Simulation summary

C22H34N2Ni2O20 (space group P-1) was studied in r²SCAN+rVV10, where its electron effective mass m* equals 9.90 m_e.

C12H24HgI2O6 (space group C2/m) was studied in r²SCAN+rVV10, where its electron effective mass m* equals 1.10 m_e.

Within r²SCAN+D3(BJ), C7H4F2Se (space group P21/m) (at a pressure of 1 GPa) (remark: doubtful: the cell isn't fully relaxed) is found to have an electron effective mass m* of 1.24 m_e.

Within r²SCAN+D3(BJ), scandium sesquisulfide (space group Fddd) (at a pressure of 1.5 GPa) (remark: doubtful) is found to have an electron effective mass m* of 0.44 m_e.